* tetragonal HfSnV (space group P4/nmm): r2SCAN meta-GGA nearest-neighbour V–Sn distance 2.76 Å, shortest V–V bond length 2.76 Å, nearest-neighbour Hf–Sn distance 2.89 Å
* monoclinic HgI$_3$PZn$_2$ (space group Pm): r2SCAN meta-GGA E$_{form}$ -0.57 eV atom⁻¹
* tetragonal MoW$_6$Zr (space group P4/mmm): r2SCAN meta-GGA bulk modulus B 273 GPa
* monoclinic BaY$_2$F$_8$ (BYF) (space group C2/m), temperature: 300 K: r2SCAN meta-GGA third-order anharmonic force in classically sampled thermal configurations as a percent of the harmonic force 17, percentage share of four-phonon interactions in the scattering of heat-conducting phonons 10, percentage contribution of tunneling to thermal conductivity 16